Crystal & Space group & Functional & Result \\
\hline
MnTa4Se8 & P63/mmc & DFT (r2SCAN) & abs(m$_{spin}$) on Mn (SOC) 4.22 μB \\
Ca$_{2}$MnPt$_{7}$P$_{3}$ & I-4m2, no. 119 & DFT (r2SCAN) & abs(m$_{spin}$) on Mn (SOC) 4.28 μB; net spin moment with SOC 4.73 μB per formula unit \\